Calculated properties

Formula	Symmetry	Theory	Result
Pt4TiZr2Si4	Immm, #71	PET-OMat-S (machine-learned potential)	volume of the conventional unit cell (22 atoms) 357.6 Å³
Al3Re5	P4/mmm, #123	r2SCAN	volume of the conventional unit cell 113.8 Å³; number of atoms in the cell 8
α-PbO2-type germanium(IV) oxide	-	HSE06	volume of the conventional unit cell (Z = 4) 109.0 Å³
Ga2ZnSiS6	C2, #5	r2SCAN+rVV10	volume of the conventional unit cell (Z = 8) 1688 Å³
RaAg2SiS4	P3121	HSE06	volume of the conventional unit cell 590.2 Å³; number of atoms in the cell 24
CdHfO3	R3c	HSE06	volume of the conventional unit cell (hexagonal axes) 383.4 Å³; number of atoms in the cell 30
MnTe	P63/mmc	SevenNet-l3i5 (machine-learned potential)	volume of the conventional unit cell (Z = 2) 69.14 Å³
Ti2HfC	Cmmm, #65	r2SCAN	volume of the conventional unit cell 124.9 Å³; number of atoms in the cell 8
wurtzite SiGe	-	PBEsol	volume of the conventional unit cell 84.74 Å³; number of atoms in the cell 4
Ga2Zn2Au4Sc3	P-3m1, #164	r2SCAN	volume of the conventional unit cell 205.6 Å³; number of formula units Z 1; volume per atom 18.69 Å³
NiNa2Cl5	P2_1/m, #11	r2SCAN+U+rVV10	volume of the conventional unit cell (16 atoms) 389.9 Å³
TaAsO5	C2/c, #15	PBEsol	volume of the conventional unit cell (28 atoms) 386.3 Å³
AlB3As4	R3m, #160	SevenNet-0 (machine-learned potential)	volume of the conventional unit cell (hexagonal axes, Z = 3) 379.3 Å³
BaRh2Cu	R-3m	PBEsol	volume of the conventional unit cell (hexagonal axes, 12 atoms) 265.5 Å³
Ca3Pt2Au	Cmmm	MACE-MPA-0 (machine-learned potential)	volume of the conventional unit cell 264.8 Å³; number of formula units Z 2; volume per atom 22.06 Å³
Al2AgCuS2Se2	P1, #1	LDA	volume of the conventional unit cell 163.9 Å³; number of formula units Z 1
SnGeSeTe	Pmc2_1, #26	LDA	volume of the conventional unit cell 209.1 Å³; number of formula units Z 2; volume per atom 26.13 Å³
Mn16TeS15	I-43m	HSE06	volume of the conventional unit cell 1450 Å³; number of atoms in the cell 64
Ag3Nb	P4/nmm, #129	PBEsol	volume of the conventional unit cell 134.4 Å³; number of atoms in the cell 8
GaCuLi6	P-6m2, #187	PET-OMAD-S (machine-learned potential)	volume of the conventional unit cell 123.6 Å³; number of atoms in the cell 8
Y-211 (BaY2CuO5)	Pnma, #62	RPBE	volume of the conventional unit cell 521.3 Å³; number of formula units Z 4
SnAg2Sc8	C2/m, #12	r2SCAN	volume of the conventional unit cell (22 atoms) 496.8 Å³
PtGeSTe	C2/m, #12	r2SCAN	volume of the conventional unit cell (16 atoms) 345.4 Å³
SrAgGeTaO6	P4/nmm	HSE06	volume of the conventional unit cell (Z = 2) 231.2 Å³; volume per atom 11.56 Å³
Zr2Ti3N5	C2/m, #12	PBE	volume of the conventional unit cell 215.6 Å³; number of formula units Z 2
Ta2NbV2C5	Imm2, #44	PBE	volume of the conventional unit cell 208.9 Å³; number of formula units Z 2
MoNbTiSi6	P2, #3	r2SCAN	volume of the conventional unit cell 125.5 Å³; number of formula units Z 1
YIn2BN4	I4/mmm	MACE-MPA-0 (machine-learned potential)	volume of the conventional unit cell (Z = 2) 202.0 Å³
Re2P	Pnma, #62	r2SCAN	volume of the conventional unit cell (Z = 4) 163.7 Å³
B2 nickel monoaluminide	-	SevenNet-l3i5 (machine-learned potential)	volume of the conventional unit cell (2 atoms) 24.04 Å³
RhKTe2	C2/m, #12	PET-OMat-S (machine-learned potential)	volume of the conventional unit cell 230.6 Å³; number of formula units Z 2
HfO4Te	P2_1/c, #14	r2SCAN+D4	volume of the conventional unit cell (24 atoms) 306.2 Å³; volume per atom 12.76 Å³